First-principles data

Cu3GeSe4 [I-42m, No. 121] / phonons alone in r²SCAN, at 300 K / electron MFP at 300 K from r²SCAN 8.5 nm
ZnTi3N2 [P63/mmc] / phonons alone in r²SCAN, at 300 K / electron MFP at 300 K from r²SCAN 5.6 nm